Calculated properties

EuF3 (space group Pnma) by vdW-DF3-opt2 => spin magnetic moment of Eu 5.94 μ_B
EuVO4 (europium(III) vanadate) (space group I41/amd) by AM05 => spin magnetic moment of Eu 6.00 μ_B